First-principles data

Formula, Space group, Theory, Remark, Phonon thermal conductivity along the c-axis at room temperature [W m-1 K-1]
rhombohedral ordered Mg0.25Zn0.75O, R3m, DFT (PBEsol), doubtful, 22.32
Ag2ZnSiS4, I-42m, DFT (r2SCAN), doubtful, 0.660
rhombohedral ordered Ga0.4Al0.6N, R3m, DFT (r2SCAN), doubtful, 58.45